Within r2SCAN meta-GGA, orthorhombic Lu-Re-Os compound LuReOs (space group Imma) (no spin) is found to have a volume of 17.6 Å3/atom.

orthorhombic lead fluoride PbF₃ (space group Cmme) was studied in r2SCAN+rVV10, where its volume equals 14.2 Å3/atom.

tetragonal Ti-Co-Cu compound TiCoCu₂ (space group P4mm) was studied in EAM (force field) (remark: doubtful: it relaxed to a cell whose proportions differ from the given one's by over 8%), where its lowest Γ-point phonon frequency excluding acoustic modes (imaginary reported as negative) equals 172.5 cm-1.

triclinic manganese chromium fluoride MnCrF₆ (space group P-1) was studied in r2SCAN meta-GGA, where its density ρ equals 3.88 g/cm³, its decomposition energy (negative if stable) equals 28 meV/atom and its cohesion energy equals 4.44 eV atom⁻¹.

Within MACE-MPA-0 (machine-learned potential), tetragonal ruthenium germanide RuGe₂ (space group I4/mmm) is found to have a lowest Γ-point phonon frequency excluding acoustic modes (imaginary reported as negative) of 122.7 cm-1.

triclinic ordered Ga₀.₅Al₁.₅Te₃ (space group P1) was studied in r2SCAN+rVV10, where its density ρ equals 4.79 g/cm³, its decomposition energy (negative if stable) equals 7 meV/atom and its cohesion energy equals 3.41 eV atom⁻¹.

Ba8Ti3SiS16 (space group Pm) was studied in r2SCAN meta-GGA, where its density ρ equals 3.74 g/cm³, its decomposition energy (negative if stable) equals 0 meV/atom and its cohesion energy equals 5.01 eV atom⁻¹.

Within PBE0, cubic cesium lutetium fluoride CsLuF₄ (space group Fd-3m) is found to have a ΔEf of -3.58 eV atom⁻¹.

Within r2SCAN+rVV10, Cs2Pt3S4 (space group P63/mmc) is found to have a density ρ of 6.50 g/cm³, a decomposition energy (negative if stable) of 13 meV/atom and a cohesion energy of 4.45 eV atom⁻¹.

orthorhombic sodium gold sulfide NaAu₃S₂ (space group Ibam) was studied in r2SCAN+rVV10, where its magnetic moment equals 0.00 μB per atom.

WN2 (space group P63/mmc) (+1.2% uniaxial strain along [0001]) was studied in DFT (PBE), where its static dielectric constant ε0 equals 14.3.

rhombohedral Ca-Mn-Ni compound Ca₃Mn₂Ni₇ (space group R-3m) was studied in r2SCAN meta-GGA, where its volume equals 15.1 Å3/atom.